First-principles data

orthorhombic InPt4Sc2Ge (Amm2) by r²SCAN => bare intraband plasma frequency ħω_p 3.26 eV, minimum Drude plasma frequency over polarization directions 2.30 eV, ħω of the lowest plasmon 12.40 eV, absorptance averaged over the solar spectrum in the opaque limit 47 %, T_vis of a 10 nm film 28 %, width of the hyperbolic frequency range 0.10 eV